Calculated properties

| compound | symmetry | theory | remark | result |
|---|---|---|---|---|
| monoclinic CsSb2O4(PO4) | C2/m, #12 | r2SCAN meta-GGA | - | cell volume V (96 atoms) 1561 Å³ |
| Eu2SiO4 | C2/m | r2SCAN meta-GGA | - | unit cell volume (Z = 4) 387.8 Å³ |
| tetragonal Ti3Au2Pb | P4/mmm, #123 | DFT (PBEsol) | - | unit cell volume (6 atoms) 106.3 Å³ |
| Y2Ni2S5 | P42/m | r²SCAN+rVV10 | - | unit cell volume (Z = 2) 344.2 Å³; volume per atom 19.12 Å³ |
| orthorhombic MoNiP | Pnma, #62 | r2SCAN meta-GGA | - | unit cell volume (12 atoms) 145.8 Å³ |
| tetragonal vanadium(III) oxyfluoride | P4_12_12, #92 | DFT (PBEsol) | - | conventional cell volume 128.5 Å³; number of atoms in the cell 12; volume per atom 10.71 Å³ |
| trigonal Mg3Mn3Se4Te2 | P3m1, #156 | r2SCAN meta-GGA | not the ground state | unit-cell volume 338.1 Å³; number of formula units Z 1; volume per atom 28.18 Å³ |
| monoclinic SnSiGe4N8 | C2/m, #12 | PET-OMAD-S (machine-learned potential) | - | cell volume (28 atoms) 285.5 Å³ |
| B2 NiGa | Pm-3m | revTPSS | - | unit cell volume (Z = 1) 23.60 Å³; volume per atom 11.80 Å³ |
| AlInGa2O4F4 | Amm2 | DFT (PBEsol) | - | unit cell volume 290.7 Å³; number of formula units Z 2; volume per atom 12.11 Å³ |
| tetragonal Cs2NaMn3P3 | P4/nmm, #129 | r²SCAN+rVV10 | - | unit cell volume (Z = 2) 426.6 Å³ |
| cubic LiZrPdGa | F-43m, #216 | SCAN | - | unit-cell volume 247.4 Å³; number of atoms in the cell 16 |